DFT results

Calculations on free carriers (electrons) in Ba<sub>2</sub>GaSbO in P2<sub>1</sub>/m with r2SCAN + spin-orbit coupling (remark: The undoped crystal's own electrons and holes change the coefficient by 10 μV/K or more up to 10¹⁸ per cm³ at 600 K and up to 10¹⁹ at 900 K, and the second set's often at heavier doping and lower temperature too. Those values hang on the gap, and on giving electrons and holes the same relaxation time. r2SCAN usually makes a gap too narrow. HSE06 gives these bands a gap of 0.51 eV) yield a maximum power factor per unit relaxation time (PF/τ) at 600 K of 24 ×10¹⁰ W/(m K² s) and a maximum power factor per unit relaxation time (PF/τ) at 900 K of 36 ×10¹⁰ W/(m K² s). With r2SCAN + spin-orbit coupling, we obtain for free carriers (electrons) in AgCuHgGeS<sub>4</sub> in I-4 (remark: The undoped crystal's own electrons and holes change the coefficient by 10 μV/K or more up to 10¹⁸ per cm³ at 600 K and up to 10¹⁹ at 900 K, and the second set's often at heavier doping and lower temperature too. Those values hang on the gap, and on giving electrons and holes the same relaxation time. r2SCAN usually makes a gap too narrow. HSE06 gives these bands a gap of 1.03 eV) a highest power factor normalised by the relaxation time at 600 K with a Seebeck coefficient of magnitude no less than 100 microvolts per K of 3.1 ×10¹⁰ W/(m K² s) and a highest power factor normalised by the relaxation time at 900 K with a Seebeck coefficient of magnitude no less than 100 microvolts per K of 8.7 ×10¹⁰ W/(m K² s). With r2SCAN + spin-orbit coupling, we obtain for positive charge carriers (holes) in orthorhombic zinc silicon nitride in Pna2<sub>1</sub> a maximum power factor per unit relaxation time (PF/τ) at 300 K of 31 ×10¹⁰ W/(m K² s), a maximum power factor per unit relaxation time (PF/τ) at 600 K of 57 ×10¹⁰ W/(m K² s) and a maximum power factor per unit relaxation time (PF/τ) at 900 K of 65 ×10¹⁰ W/(m K² s). Calculations on free carriers (electrons) in Bi<sub>2</sub>WO<sub>6</sub> (bismuth tungstate) in C2/m with HSE06 + spin-orbit coupling yield a maximum power factor per unit relaxation time (PF/τ) at 300 K of 12 ×10¹⁰ W/(m K² s), a maximum power factor per unit relaxation time (PF/τ) at 600 K of 19 ×10¹⁰ W/(m K² s) and a maximum power factor per unit relaxation time (PF/τ) at 900 K of 26 ×10¹⁰ W/(m K² s). Calculations on positive charge carriers (holes) in Na<sub>2</sub>GeTeO<sub>6</sub> in P-31c with r2SCAN + spin-orbit coupling (remark: The holes are so heavy that they may hop rather than move in bands, which the calculation assumes) yield a maximum power factor per unit relaxation time (PF/τ) at 300 K of 9.6 ×10¹⁰ W/(m K² s), a maximum power factor per unit relaxation time (PF/τ) at 600 K of 9.4 ×10¹⁰ W/(m K² s) and a maximum power factor per unit relaxation time (PF/τ) at 900 K of 9.4 ×10¹⁰ W/(m K² s). With r2SCAN + spin-orbit coupling, we obtain for electrons in BaV2O6 in C222 a maximum power factor per unit relaxation time (PF/τ) at 300 K of 9.6 ×10¹⁰ W/(m K² s), a maximum power factor per unit relaxation time (PF/τ) at 600 K of 15 ×10¹⁰ W/(m K² s) and a maximum power factor per unit relaxation time (PF/τ) at 900 K of 15 ×10¹⁰ W/(m K² s). With HSE06 + spin-orbit coupling, we obtain for positive charge carriers (holes) in CaB<sub>4</sub>O<sub>7</sub> (calcium tetraborate) in Pmn2<sub>1</sub> a maximum power factor per unit relaxation time (PF/τ) at 300 K of 13 ×10¹⁰ W/(m K² s), a maximum power factor per unit relaxation time (PF/τ) at 600 K of 21 ×10¹⁰ W/(m K² s) and a maximum power factor per unit relaxation time (PF/τ) at 900 K of 24 ×10¹⁰ W/(m K² s). Calculations on positive charge carriers (holes) in Ba<sub>2</sub>V<sub>2</sub>O<sub>7</sub> (barium pyrovanadate) in C2/m with r2SCAN + spin-orbit coupling yield a maximum power factor per unit relaxation time (PF/τ) at 300 K of 9.7 ×10¹⁰ W/(m K² s), a maximum power factor per unit relaxation time (PF/τ) at 600 K of 13 ×10¹⁰ W/(m K² s) and a maximum power factor per unit relaxation time (PF/τ) at 900 K of 14 ×10¹⁰ W/(m K² s).